First-principles data

When cubic LaFeF6 (Fm-3m, no. 225) (biaxially strained by +0.8% in the (110) plane) is calculated with hybrid DFT (HSE06), the maximum atom-resolved spin moment is 4.293 Bohr magnetons, the energy difference ΔE with respect to the unstrained lattice is 0.927 meV atom⁻¹ and the mean biaxial stress (tension positive) is 0.948 GPa.
When trigonal CsYMnCl6 (P312, no. 149) is calculated with PBEsol+SOC, the maximum atom-resolved spin moment is 4.444 Bohr magnetons and the maximum absolute local orbital moment is 0.003 Bohr magnetons.
When cubic VGaF3 (Pm-3m, no. 221) is calculated with MS1, the maximum atom-resolved spin moment is 2.665 Bohr magnetons.
When monoclinic Fe2Pt (C2/m, no. 12) is calculated with DFT (r2SCAN), the maximum atom-resolved spin moment is 3.068 Bohr magnetons.
When Ga substituting for Be in rhombohedral K2SrBe2F8 (R-3m, no. 166) (site fraction 1/8) is calculated with hybrid DFT (HSE06) (remark: doubtful: two programs disagree under PBEsol), the maximum atom-resolved spin moment is 0.167 Bohr magnetons.
When triclinic CuC2N2Se2 (P-1, no. 2) is calculated with HISS, the maximum atom-resolved spin moment is 0.621 Bohr magnetons.
When rhombohedral NdHI2 (R3m, no. 160) is calculated with rVV10+SOC (remark: not the ground state), the maximum atom-resolved spin moment is 2.879 Bohr magnetons and the maximum absolute local orbital moment is 0.793 Bohr magnetons.
We ran PBE+U on tetragonal K3NaCr2F12 (P-4m2, no. 115) and found that its maximum atom-resolved spin moment is 2.000 Bohr magnetons.
We ran TASK on CdCrF6 (R-3) and found that its maximum atom-resolved spin moment is 2.131 Bohr magnetons.
We ran WC on rhombohedral Fe3N8 (R-3m, no. 166) (120° spin structure) and found that its maximum atom-resolved spin moment is 0.924 Bohr magnetons and its total energy with respect to the ferromagnetically initialised state is 55.46 meV per Fe atom.